Simulation summary

[r2SCAN+rVV10] trigonal Tl2SnAs2O6 [P-3m1]: net magnetic moment = 0.00 μB/formula unit
[DFT-PBEsol] cubic Fe4Co8Si3Ge [Pm-3m] (remark: another spin order may be lower): net moment per formula unit = 20.77 μB
[DFT-r2SCAN] monoclinic Cs3Na9(BO3)4 [Cm]: net moment = 0.00 μB/formula unit
[DFT-r2SCAN] SrCdO2 [Fd-3m]: net moment m per formula unit = 0.00 Bohr magnetons
[AM05+U] rhombohedral DyTlSe2 [R-3m] (remark: doubtful: the run may have ended in a false, metastable or unconverged electronic or spin state; other calculations of this phase find no net moment): net magnetic moment = 4.82 μB/formula unit
[DFT-r2SCAN] CaLaV2O6 [R32] (remark: the magnetic order is undecided): magnetic moment = 0.00 μB/formula unit
[DFT-r2SCAN] Sr2MgMn2F10 [C2/m]: net moment = 0.00 μB/formula unit
[LAK] BaCrSb2 [I4/mmm]: magnetic moment = 0.00 μB per formula unit